r²SCAN+rVV10 gives a-Ge25Te46Se29 (remark: a learned potential made the glass) a mass per unit volume of 4.886 g/cc, a modulus of elasticity of 17.442 GPa, an average coordination number Z of 2.557, an average nearest-neighbor bond length of 2.556 angstrom and an energy of formation of -0.040 eV atom⁻¹.